Computed values

[HSE] Ca2GeTeO7 [Imma], carriers: both: smallest HSE06 direct gap between the top two valence bands near the band edge = 0.13 eV